At the r²SCAN level, Sc4GeSbTe2 [P2/m] shows an energy above hull (E_hull) of 15 meV/atom, a cohesive energy (E_coh) of 4.61 eV per atom, a density of states at the Fermi level of 0.32 per eV per atom, a γ_band of 6.00 mJ/(mol K²), a ρ of 5.33 g/cc and a SOC-corrected formation energy of -1.218 eV per atom.
At the r²SCAN level, the yttrium scandium copper germanide Y2ScCu4Ge4 [Immm] shows an energy above hull (E_hull) of 17 meV/atom, a cohesive energy (E_coh) of 4.59 eV per atom, a density of states at the Fermi level of 0.19 per eV per atom, a γ_band of 5.0 mJ/(mol K²) and a ρ of 6.84 g/cc.
At the r²SCAN level, the scandium nickel arsenide Sc2NiAs [Amm2] shows an energy above hull (E_hull) of 36 meV/atom, a cohesive energy (E_coh) of 4.89 eV per atom, a density of states at the Fermi level of 0.44 per eV per atom, a γ_band of 4.20 mJ/(mol K²) and a ρ of 5.26 g/cc.
At the r²SCAN level, Ag3SiS4 [I-42m] shows an energy above hull (E_hull) of 30 meV/atom, a cohesive energy (E_coh) of 3.50 eV per atom, a density of states at the Fermi level of 0.91 per eV per atom, a γ_band of 17.12 mJ/(mol K²) and a ρ of 4.59 g/cc.
According to r²SCAN, intermetallic YW2Fe10 [Immm] has an energy above hull (E_hull) of 84 meV/atom, a cohesive energy (E_coh) of 5.05 eV per atom, a density of states at the Fermi level of 0.51 per eV per atom, a γ_band of 15.7 mJ/(mol K²), a ρ of 9.48 g/cc and a SOC-corrected formation energy of 0.082 eV per atom.
At the r²SCAN level, the calcium yttrium cobalt phosphide CaYCo4P4 [P4/mmm] shows an energy above hull (E_hull) of 0.0 meV/atom, a cohesive energy (E_coh) of 4.81 eV per atom, a density of states at the Fermi level of 0.37 per eV per atom, a γ_band of 8.8 mJ/(mol K²) and a ρ of 5.86 g/cc.
At the r²SCAN level, Sc3ZrCo [C2/m] shows an energy above hull (E_hull) of 103 meV/atom, a cohesive energy (E_coh) of 4.54 eV per atom, a density of states at the Fermi level of 1.00 per eV per atom, a γ_band of 11.75 mJ/(mol K²) and a ρ of 4.31 g/cc.
At the r²SCAN+rVV10 level, Ba6PI3Br2 [C2/m] shows an energy above hull (E_hull) of 29 meV/atom, a cohesive energy (E_coh) of 3.75 eV per atom, a density of states at the Fermi level of 0.50 per eV per atom, a γ_band of 14.3 mJ/(mol K²), a ρ of 5.03 g/cc and a SOC-corrected formation energy of -1.725 eV per atom.
According to r²SCAN, FeRh6Ir5 [Immm] has an energy above hull (E_hull) of 20 meV/atom, a cohesive energy (E_coh) of 6.12 eV per atom, a density of states at the Fermi level of 0.99 per eV per atom, a γ_band of 28.1 mJ/(mol K²), a ρ of 16.37 g/cc and a SOC-corrected formation energy of -0.054 eV per atom.
According to r²SCAN, intermetallic ScAg3Zn8 [P3m1] has an energy above hull (E_hull) of 32 meV/atom, a cohesive energy (E_coh) of 2.17 eV per atom, a density of states at the Fermi level of 0.35 per eV per atom, a γ_band of 10.1 mJ/(mol K²) and a ρ of 8.00 g/cc.
At the r²SCAN level, intermetallic TiCu4ZnGa2 [P4/mmm] shows an energy above hull (E_hull) of 72 meV/atom, a cohesive energy (E_coh) of 3.59 eV per atom, a density of states at the Fermi level of 0.32 per eV per atom, a γ_band of 6.16 mJ/(mol K²) and a ρ of 8.02 g/cc.
According to r²SCAN, intermetallic Sc6NiPt5 [Cmmm] has an energy above hull (E_hull) of 9 meV/atom, a cohesive energy (E_coh) of 5.94 eV per atom, a density of states at the Fermi level of 0.56 per eV per atom, a γ_band of 15.8 mJ/(mol K²), a ρ of 10.37 g/cc and a SOC-corrected formation energy of -1.152 eV per atom.